{"compound": "Ga3CuBa", "space_group": "Cmcm", "method": "r²SCAN", "elastic stiffness C11 [GPa]": 79.5, "elastic stiffness C12 [GPa]": 53.3, "elastic stiffness C13 [GPa]": 50.4, "elastic stiffness C22 [GPa]": 88.5, "elastic stiffness C23 [GPa]": 36.0, "elastic stiffness C33 [GPa]": 84.9}
{"compound": "MoCrLaCaO6", "space_group": "Pc", "method": "r2SCAN+U", "elastic stiffness C44 [GPa]": 89.0, "elastic stiffness C55 [GPa]": 73.4, "elastic stiffness C66 [GPa]": 104, "elastic stiffness C15 [GPa]": -1.1, "elastic stiffness C25 [GPa]": -0.8, "elastic stiffness C35 [GPa]": 5.2}